Calculated properties

GGA-PBE run on FeCo2B in Pmc21, orthorhombic finished: unit cell volume (Z = 4) = 152.5 Å³, volume per atom = 9.530 Å³
GGA-PBEsol run on GaAl3N3As in Pm, monoclinic finished: volume of the unit cell (Z = 1) = 105.3 Å³
HSE run on pyrite-type PtAs2 finished: unit-cell volume = 213.8 Å³, number of atoms in the cell = 12, volume per atom = 17.82 Å³
r2SCAN+rVV10 run on MgAs2 in P21/c, monoclinic finished: cell volume V (24 atoms) = 635.0 Å³
MACE-MPA-0 (machine-learned potential) run on Cd3PClI2 in Pm, monoclinic finished: unit cell volume (7 atoms) = 247.3 Å³
HSE run on Ag2Sn2SiGeSe8 in C2, monoclinic finished: volume of the unit cell = 837.7 Å³, number of formula units Z = 2
r2SCAN+D3(BJ) run on TiGe2O6 in P-31m finished: volume of the unit cell = 85.56 Å³, number of atoms in the cell = 9
GGA-PBEsol run on LaRu2Ge2 in I4/mmm finished: unit cell volume = 183.3 Å³, number of formula units Z = 2, volume per atom = 18.33 Å³
r²SCAN run on Hf4FeCuP2 in Pm, monoclinic finished: conventional cell volume (Z = 1) = 129.7 Å³
r²SCAN run on LaAg2Mg in Fm-3m finished: volume of the unit cell = 378.7 Å³, number of atoms in the cell = 16, volume per atom = 23.67 Å³
rev-vdW-DF2 run on NbTeI3 in P2/c, monoclinic finished: cell volume V (Z = 4) = 702.8 Å³, volume per atom = 35.14 Å³
HSE06+D3 run on CO2 in Pnma, orthorhombic (remark: doubtful: two programs disagree under rVV10) finished: conventional cell volume = 183.8 Å³, number of atoms in the cell = 12
optB88-vdW run on AuInTe2 in I-42d, tetragonal finished: volume of the conventional unit cell = 560.3 Å³, number of atoms in the cell = 16, volume per atom = 35.02 Å³
r²SCAN run on Mg3TiO2(BO3)2 in Pmc21, orthorhombic finished: unit cell volume = 269.6 Å³, number of atoms in the cell = 28
MACE-MPA-0 (machine-learned potential) run on VNi5 in P-1 finished: cell volume V = 66.96 Å³, number of formula units Z = 1, volume per atom = 11.16 Å³
r²SCAN run on RbLiZn2O3 in P42/mnm finished: unit-cell volume = 363.2 Å³, number of formula units Z = 4